Computed values

## hexagonal lanthanum(III) bromide
GGA-PBE results
unit cell volume: 258.4 Å³
number of formula units Z: 2
volume per atom: 32.29 Å³